We ran r²SCAN on Co2 Ga2 Hf1 Ir2 Mn1 (P4̄m2) and found that its bulk elastic modulus is 199 GPa. When interstitial V in α-Mg2V2O7 (P21/c) (in the growth that favours it most) is calculated with r2SCAN with HSE06 band edges, the defect formation energy of the +5 charge state for EF at the valence band edge is -6.25 eV, the defect formation energy of the +2 charge state for EF at the valence band edge is -3.41 eV and the defect formation energy of the 0 charge state for EF at the valence band edge is 2.82 eV. We ran r²SCAN on ordered MgAuSb₀.₅As₀.₅ (Pm) and found that its atomic volume is 21.4 Å³ per atom. We ran r²SCAN on the Gd1 P2 Ru2 (001) surface (I4/mmm) (a half-occupied layer of Gd termination above P) and found that its shift of the outer Gd atoms toward the vacuum, relative to the slab midplane is -0.24 angstrom. We ran r2SCAN+rVV10 on H1 I1 Pb1 Se1 (P6₃mc) and found that its magnetic moment is 0.00 Bohr magnetons per atom. When C on O's site in amorphous Al3O3N (mean over sites) is calculated with HSE (remark: this method missed its lab check in oxides; a learned potential made the glass), the vertical defect level above Ev, charge state +2 to +1 is 3.69 eV, the vertical (Franck–Condon) +2 → +1 transition level below the CBM is 1.00 eV, the vertical defect level above Ev, charge state +1 to 0 is 3.86 eV, the vertical (Franck–Condon) +1 → 0 transition level below the CBM is 0.71 eV, the vertical defect level above Ev, charge state 0 to +1 is 0.40 eV and the vertical (Franck–Condon) 0 → +1 transition level below the CBM is 4.15 eV. We ran PBEsol on HSE06 bands + SOC on Al1 P1 Si1 (R3m) (biaxial ε∥ = +1.5%, (112̄0) plane) and found that its isotropically averaged electron mobility μe at room temperature is 325.4 cm² V⁻¹ s⁻¹, its average electron mobility in the strained plane at room temperature is 375.8 cm² V⁻¹ s⁻¹, its electron drift mobility at room temperature, perpendicular to the strain plane is 224.4 cm² V⁻¹ s⁻¹, its μp at room temperature (isotropic average) is 361.3 cm² V⁻¹ s⁻¹, its ⟨μh⟩ in the strained plane (300 K) is 129.9 cm² V⁻¹ s⁻¹ and its mobility of holes along the normal to the strained plane at room temperature is 824.0 cm² V⁻¹ s⁻¹. When Hf1 Rh1 Zr4 (C2/m) is calculated with r²SCAN, the mean Hf Bader volume is 20.2 Å^3, the mean Zr Bader volume is 19.4 Å^3 and the mean Rh Bader volume is 27.9 Å^3. When V4FeIr5 (P4/mmm) is calculated with r²SCAN, the mean V Bader volume is 9.1 Å^3, the mean Fe Bader volume is 9.6 Å^3 and the mean Ir Bader volume is 18.2 Å^3. We ran r²SCAN on interstitial B diffusion in rock-salt TaC and found that its migration barrier in all three dimensions is 1.30 eV. We ran r²SCAN on F12 Fr2 Ra1 Zn3 (R3̄m) and found that its unsigned quadrupole coupling constant (QCC) of Zn is 6.46 MHz and its frequency of the uppermost Zn NQR line is 1.76 MHz. We ran r²SCAN on Ga1 N1 Zr3 (Cmcm) and found that its superconducting gap Δ is 0.059 meV, its London penetration length is 61 nm, its coherence length ξ is 1100 nm, its renormalized Sommerfeld coefficient γ0(1 + λep) is 8.5 mJ/(K² mol of formula units), its total DOS at the Fermi level (both spins) is 0.52 per eV per atom and its plasma energy ħω_p is 3.8 eV. We ran HSE on B2 Ba2 Fe2 Mg1 O18 P4 (P1̄) and found that its calculated minimum direct band gap is 4.33 eV. When a S vacancy in Ba1 Ge1 S4 Si1 (P2₁/m) (4f (0.29, 0.5, 0.59), growth limit minimizing the defect's ΔHf) is calculated with r2SCAN+rVV10 with HSE06 band edges (remark: further charges may be stable), the formation energy with the Fermi level at midgap is 1.72 eV. When Cd3 N2 (R3̄c) is calculated with vdW-DF-cx, the average DOS within approximately ±0.2 eV of the Fermi level is 0.137 states/eV per atom. When the Cu1 Ge2 La2 Ni1 (112̄0) surface (P6̄m2) (thickness t = 8.3 Å) is calculated with HSE, the average DOS within approximately ±0.2 eV of the Fermi level is 0.671 states/eV per atom. When monoclinic double perovskite Sr₂HoSbO₆ (at a temperature of 300 K) is calculated with r²SCAN, the median phonon mean free path for heat conduction is 31 nm, the thermal-conductivity-weighted median phonon group velocity is 2.9 km/s and the median lifetime of heat-carrying phonons is 10 ps. We ran r2SCAN+rVV10 with HSE06 band edges on Ce on In's site in InAsSe3 (Cmc21) (remark: further charges may be stable) and found that its no-phonon line energy for hole trapping by the defect in charge state 0 is 0.41 eV, its reorganization energy for hole capture by the q = 0 defect is 0.16 eV, its PL band maximum ħω_max for radiative capture of a VBM hole in charge state 0 is 0.24 eV and its emission FWHM at room temperature for hole capture in charge state 0 is 0.22 eV. When As1 P2 Sc3 (P3̄m1) is calculated with r²SCAN, the reflectance at 450 nm is 40 %, the reflectance at 550 nm is 43 %, the reflectance at 633 nm is 41 % and the reflectance at 650 nm is 41 %. We ran r2SCAN + SOC on K2 P2 Pd1 (Cmcm) (remark: The undoped crystal's own electrons and holes change the coefficient by 10 μV/K or more up to 10¹⁸ per cm³ at 900 K, and the second set's often at heavier doping and lower temperature too. Those values hang on the gap, and on giving electrons and holes the same relaxation time. r2SCAN usually makes a gap too narrow. HSE06 gives these bands a gap of 1.77 eV) and found that its σa/τ (undoped, 600 K) is 0.00058 ×10¹⁸ per Ω m s, its σa/τ (undoped, 900 K) is 0.028 ×10¹⁸ per Ω m s, its intrinsic electrical conductivity in the b direction divided by the relaxation time at 600 K is 8e-05 ×10¹⁸ per Ω m s, its intrinsic electrical conductivity in the b direction divided by the relaxation time at 900 K is 0.0046 ×10¹⁸ per Ω m s, its ratio of c-axis electrical conductivity to relaxation time at 600 K without doping is 0.0018 ×10¹⁸ per Ω m s and its ratio of c-axis electrical conductivity to relaxation time at 900 K without doping is 0.091 ×10¹⁸ per Ω m s. We ran r²SCAN on a neutral Ca vacancy in Ca2 O4 Ru1 (Pbca) (Ca-rich limit) and found that its formation energy without structural relaxation is 7.23 eV. When Br4 Gd1 I2 Na3 (C2) is calculated with r2SCAN+rVV10, the hull distance is 20 meV atom⁻¹, the E_coh is 3.43 eV atom⁻¹, the mass density is 4.02 g/cm³ and the heat of formation with spin-orbit effects included is -1.768 eV atom⁻¹. When Fd-3m Ge(111) on R-3c Al2O3(0001) is calculated with r2SCAN+rVV10 with HSE06 band edges, the VBM of Ge relative to Al₂O₃ is 3.88 eV and the CBM of Ge relative to Al₂O₃ is -3.64 eV. As measured, the interface of Ge with Al2O3 has a conduction band offset of 2.1 eV (Al2O3's edge is the higher, film, ALD oxide, threshold extrapolated to zero field, Ge gap subtracted, internal photoemission). When C3 Si1 W4 (Fmm2) is calculated with AM05 (remark: doubtful: it includes the strain energy of another functional's geometry), the ΔH_mix relative to WC (P6̄m2) and WSi (P6̄m2) is 340.9 meV atom⁻¹. When As4 Cd2 Si1 (Pnma) is calculated with r²SCAN, the slope of the CB edge energy vs. temperature at room temperature in a fixed cell is -0.24 meV/K, the fixed-lattice zero-point renormalisation of the conduction band edge is -31 meV and the CBM renormalization at room temperature without thermal expansion is -85 meV. We ran r2SCAN+rVV10 on Ho2 K2 Pa1 S6 (C2/m) and found that its site-projected moment m(Pa), neglecting 4f moments is 0.90 Bohr magnetons. We ran r²SCAN on Mn1 Ni1 Te6 (R3̄) and found that its Fermi-level DOS including spin-orbit effects is 0.58 per eV per atom. When Cu4 Sn2 Sr1 (I4/mcm) is calculated with r²SCAN, the imaginary part of the interband dielectric function at 3 eV is 16 and the imaginary part of the interband dielectric function at 5 eV is 5.7. We ran r²SCAN on Al3 Fe1 Mn2 (P4/mmm) and found that its elastic constant C11 is 261 GPa, its elastic constant C12 is 13.2 GPa, its elastic constant C13 is 96.8 GPa, its elastic constant C33 is 146 GPa, its elastic constant C44 is 120 GPa and its elastic constant C66 is 64.8 GPa. We ran r²SCAN on Br2 K1 Tl1 (P4/mmm) and found that its mass density is 4.557 g/cm³, its avg. NN distance rNN is 3.322 angstrom, its average distance between K and its 6 nearest neighbours is 3.324 angstrom and its average distance between Tl and its 6 nearest neighbours is 3.324 angstrom. We ran r2SCAN+rVV10 on a-Bi₄₀O₆₀ (remark: a learned potential made the glass) and found that its site-averaged Bi Born charge is 3.86 e and its site-averaged O Born charge is -2.57 e. When C1 Ca2 Co2 Si2 (C2/m) is calculated with r²SCAN, the bulk elastic modulus is 92 GPa.